| crystal | space group | system | method | remark | result |
|---|---|---|---|---|---|
| hexagonal Ca₃AuAl₃Sn₂ | P6̄2m | - | r2SCAN | - | incompressibility 60 GPa |
| Sr2ScO3F | P4/nmm | - | r2SCAN | - | hole effective mass in the ab plane 1.2 m_e |
| orthorhombic TiMnIrNi | Pmmm | - | PBEsol | not the ground state; doubtful: it relaxed to a cell whose proportions differ from the given one's by over 8% | incompressibility 175 GPa |
| tetragonal HgMg₄S₅ | I4̄ | - | revTPSS | doubtful: it includes the strain energy of another functional's geometry | heat of formation -1.2 eV per atom |
| SnGe3Si4 | I-42m | gap: own, wavelength: 365, period: 100, width: 30, height: 150 | Meep, on r2SCAN | - | wire-grid polarizer extinction ratio at 365 nm 48.5 dB; wire-grid transmission for the passed polarisation at 365 nm 52 % |
| monoclinic zirconium dioxide | P2₁/c | oxygen divacancy | r2SCAN | - | binding energy E_b ((V_O–V_O)⁺⁴ formed from V_O⁺² + V_O⁺², isolated defects minus complex) -0.75 eV; binding energy E_b ((V_O–V_O)⁺³ formed from V_O⁺¹ + V_O⁺², isolated defects minus complex) -0.34 eV; binding energy E_b ((V_O–V_O)⁺² formed from V_O⁺¹ + V_O⁺¹, isolated defects minus complex) -0.21 eV; binding energy E_b ((V_O–V_O)⁺¹ formed from V_O⁰ + V_O⁺¹, isolated defects minus complex) 0.09 eV; binding energy E_b ((V_O–V_O)⁰ formed from V_O⁰ + V_O⁰, isolated defects minus complex) 0.06 eV; binding energy E_b ((V_O–V_O)⁻¹ formed from V_O⁻¹ + V_O⁰, isolated defects minus complex) 0.25 eV |
| hexagonal ThCoGa | P6̄2m | - | r2SCAN | - | phonon energy at which the cumulative resistivity at 77 K reaches 50% of its total 12 meV |
| CaMg2Ga2N4 | Cm | electrons | r2SCAN + SOC | - | Seebeck coefficient S at T = 900 K and doping concentration 1e+18 cm⁻³ -449 μV/K; Seebeck coefficient S at T = 900 K and doping concentration 1e+19 cm⁻³ -256 μV/K; Seebeck coefficient S at T = 900 K and doping concentration 1e+20 cm⁻³ -98 μV/K |
| trigonal VZrPtS₆ | P3m1 | - | rVV10 | - | heat of formation -1.0 eV per atom |
| monoclinic La₂Ru₂Ga₂C | C2/m | - | r2SCAN | - | electron-phonon resistivity at 300 K 59 uOhm cm |
| Ba2RhCu3Sb4 | P-4m2 | - | r2SCAN | - | barium electric field gradient (V_zz) -1.48 ×10²¹ V/m²; EFG asymmetry parameter η at the Ba site 0.76; size of the Ba NMR quadrupolar coupling C_Q 8.46 MHz; Ba NQR frequency ν_NQR (highest line) 4.62 MHz; rhodium electric field gradient (V_zz) 1.48 ×10²¹ V/m²; EFG asymmetry parameter η at the Rh site 0.00 |
| monoclinic La₃Re₂O₁₀ | C2/m | - | r2SCAN | - | stiffness matrix element C11 214 GPa; stiffness matrix element C12 92.5 GPa; stiffness matrix element C13 94.5 GPa; stiffness matrix element C22 270 GPa; stiffness matrix element C23 116 GPa; stiffness matrix element C33 147 GPa |
| amorphous Hf-Mg-O-N (cation ratio Hf:Mg = 84:16, N/(N+O) = 0.21) | - | - | r2SCAN+rVV10 | a learned potential made the glass | phonon heat capacity C_v(500 K) in the harmonic approximation 0.330 kJ/(kg K); phonon heat capacity C_v(600 K) in the harmonic approximation 0.341 kJ/(kg K) |
| RbTbMo2O8 | P-3m1 | - | r2SCAN | - | electron density-of-states effective mass 2.8 m_e; effective conduction band density of states (300 K) 1.2e+20 per cm³; energy distance from the lowest conduction band to the next 0.00 eV; hole mass 4.0 m_e; valence-band density-of-states effective mass 11 m_e; effective density of states at the valence band edge at 300 K 8.7e+20 per cm³ |
| tetragonal Cu₂AlBS₄ | I4̄ | holes | r2SCAN + SOC | - | Seebeck coefficient S at T = 300 K and doping concentration 1e+18 cm⁻³ 616 μV/K; Seebeck coefficient S at T = 300 K and doping concentration 1e+19 cm⁻³ 420 μV/K; Seebeck coefficient S at T = 300 K and doping concentration 1e+20 cm⁻³ 246 μV/K; Seebeck coefficient S at T = 300 K and doping concentration 1e+21 cm⁻³ 122 μV/K |
| Sc2AlB2N5 | R3m | at 1.5 GPa | PBEsol | - | calculated electronic band gap 0.0 eV |
| beta-Si3N4 | P63/m | vacancy of N next to a vacancy of Si | HSE06 | - | metastable (−2/−1) defect level above the top of the valence band 2.41 eV; metastable (−2/−1) defect level below the bottom of the conduction band 3.37 eV; metastable (−3/−2) defect level above the top of the valence band 2.40 eV; metastable (−3/−2) defect level below the bottom of the conduction band 3.37 eV |
| Ba3ZnTa2O9 | P-3m1 | at 300 K | r2SCAN | - | phonon frequency below which 50% of the heat is carried 77 cm^-1; phonon frequency below which 90% of the heat is carried 330 cm^-1 |
| Ca2AgGe2 | P4/mbm | - | r2SCAN | - | interband ε_2 at 3 eV 7.9; interband ε_2 at 5 eV 6.9 |
| monoclinic La₄SnAs₂Se | P2/m | - | r2SCAN+rVV10 | - | interband ε_2 at 3 eV 8.1; interband ε_2 at 5 eV 8.2 |
| Sc2InGaN4 | Amm2 | - | GLLB-SC | - | calculated electronic band gap 2.9 eV |
| trigonal ZnMnS₂ | P3m1 | T/K = 300 | r2SCAN | - | lattice thermal conductivity 20 W/(m·K); monoisotopic lattice thermal conductivity 20 W/(m·K); lattice thermal conductivity of a polycrystal with 100 nm grains 7.8 W/(m·K); lattice thermal diffusivity 11 mm²/s; constant-volume heat capacity 1.83 MJ/(m³ K); C_v-weighted anharmonic phonon linewidth as % of frequency 1.7 |
| tetragonal AgPtNiZn | I4̄m2 | using the MgPtNiZn cell parameters | r2SCAN | - | net magnetic moment μ 0.0 μB/atom |
| orthorhombic Sr₃Fe₂B₄C₄AsP | Pcca | - | PBEsol+DMFT at 600 K with a fixed double counting | - | magnetic-ion share of the DMFT DOS at the gap edge where that share is smaller (0 if gapless or if a wide band sets the gap) 0.00 % |